Q: What does r2SCAN+SOC give for Ag2HgSnSe3S (space group Cm) (remark: The undoped crystal's own electrons and holes change the coefficient by 10 μV/K or more up to 10¹⁸ per cm³ at 300 K, up to 10¹⁹ at 600 K and up to 10²⁰ at 900 K, and the second set's often at heavier doping and lower temperature too. Those values, of which some even have their sign reversed, hang on the gap, and on giving electrons and holes the same relaxation time. r2SCAN usually makes a gap too narrow. HSE06 gives these bands a gap of 0.57 eV)?
A: The intrinsic Seebeck coefficient at 300 K with DOS scattering is -200 μV K⁻¹, the intrinsic Seebeck coefficient at 600 K with DOS scattering is -100 μV K⁻¹ and the intrinsic Seebeck coefficient at 900 K with DOS scattering is -72 μV K⁻¹.

Task: estimate the r2SCAN+SOC result for Sr3Al2Si2 (space group Immm, no. 71) (remark: The undoped crystal's own electrons and holes change the coefficient by 10 μV/K or more up to 10²¹ per cm³ at 300 K, up to 10²¹ at 600 K and up to 10²¹ at 900 K, and the second set's often at heavier doping and lower temperature too. Those values, of which some even have their sign reversed, hang on the overlap, and on giving electrons and holes the same relaxation time. r2SCAN can close a real gap. HSE06 gives these bands no gap).
Answer: intrinsic Seebeck coefficient at 300 K with DOS scattering -10 μV K⁻¹, intrinsic Seebeck coefficient at 600 K with DOS scattering -9 μV K⁻¹ and intrinsic Seebeck coefficient at 900 K with DOS scattering -6 μV K⁻¹

Task: estimate the HSE06+SOC result for PbSe (space group P63mc, no. 186).
Answer: intrinsic Seebeck coefficient at 300 K with DOS scattering 219 μV K⁻¹, intrinsic Seebeck coefficient at 600 K with DOS scattering 105 μV K⁻¹ and intrinsic Seebeck coefficient at 900 K with DOS scattering 58 μV K⁻¹

Task: estimate the r2SCAN+SOC result for FeSi2 (space group Cmce) (remark: The undoped crystal's own electrons and holes change the coefficient by 10 μV/K or more up to 10¹⁹ per cm³ at 900 K, and the second set's often at heavier doping and lower temperature too. Those values hang on the gap, and on giving electrons and holes the same relaxation time. HSE06 gives these bands a gap of 1.60 eV).
Answer: intrinsic Seebeck coefficient at 600 K with DOS scattering 736 μV K⁻¹ and intrinsic Seebeck coefficient at 900 K with DOS scattering 486 μV K⁻¹

Task: estimate the HSE06+SOC result for SrCuScSeS2 (space group Cmcm, no. 63).
Answer: intrinsic Seebeck coefficient at 900 K with DOS scattering -247 μV K⁻¹

Q: What does r2SCAN+SOC give for Zr2NiAs2 (space group P63/mmc) (remark: The undoped crystal's own electrons and holes change the coefficient by 10 μV/K or more up to 10²¹ per cm³ at 300 K, up to 10²¹ at 600 K and up to 10²¹ at 900 K, and the second set's often at heavier doping and lower temperature too. Those values, of which some even have their sign reversed, hang on the overlap, and on giving electrons and holes the same relaxation time. r2SCAN can close a real gap. HSE06 gives these bands no gap)?
A: The intrinsic Seebeck coefficient at 300 K with DOS scattering is 2 μV K⁻¹.

Q: What does HSE06+SOC give for Ag2CdSiTeS3 (space group Cm, no. 8)?
A: The intrinsic Seebeck coefficient at 900 K with DOS scattering is -825 μV K⁻¹.

Task: estimate the r2SCAN+SOC result for Na2HgPb (space group F-43m, no. 216) (remark: The undoped crystal's own electrons and holes change the coefficient by 10 μV/K or more up to 10²⁰ per cm³ at 300 K, up to 10²¹ at 600 K and up to 10²¹ at 900 K, and the second set's often at heavier doping and lower temperature too. Those values, of which some even have their sign reversed, hang on the overlap, and on giving electrons and holes the same relaxation time. r2SCAN can close a real gap. HSE06 gives these bands no gap).
Answer: intrinsic Seebeck coefficient at 300 K with DOS scattering -7 μV K⁻¹, intrinsic Seebeck coefficient at 600 K with DOS scattering -6 μV K⁻¹ and intrinsic Seebeck coefficient at 900 K with DOS scattering -1 μV K⁻¹

Task: estimate the r2SCAN+SOC result for ZnSn2O5 (space group Cmcm).
Answer: intrinsic Seebeck coefficient at 900 K with DOS scattering -872 μV K⁻¹

Task: estimate the HSE06+SOC result for Cu2ZrTe3 (space group C2/m, no. 12).
Answer: intrinsic Seebeck coefficient at 300 K with DOS scattering 310 μV K⁻¹, intrinsic Seebeck coefficient at 600 K with DOS scattering 164 μV K⁻¹ and intrinsic Seebeck coefficient at 900 K with DOS scattering 106 μV K⁻¹

Task: estimate the r2SCAN+SOC result for ScSb3S6 (space group P21/m, no. 11) (remark: The undoped crystal's own electrons and holes change the coefficient by 10 μV/K or more up to 10¹⁸ per cm³ at 900 K, and the second set's often at heavier doping and lower temperature too. Those values hang on the gap, and on giving electrons and holes the same relaxation time. r2SCAN usually makes a gap too narrow. HSE06 gives these bands a gap of 1.38 eV).
Answer: intrinsic Seebeck coefficient at 600 K with DOS scattering -247 μV K⁻¹ and intrinsic Seebeck coefficient at 900 K with DOS scattering -138 μV K⁻¹

Q: What does HSE06+SOC give for AgAuO2 (space group P21/c, no. 14)?
A: The intrinsic Seebeck coefficient at 900 K with DOS scattering is -628 μV K⁻¹.